Ni2Ba (P21/m, no. 11); r2SCAN+rVV10; net magnetic moment: 0.4 μB/atom
InTi2LaC (P4/mmm, no. 123), in the LaTi2AlC lattice; HSE06; net magnetic moment: 0.4 μB/atom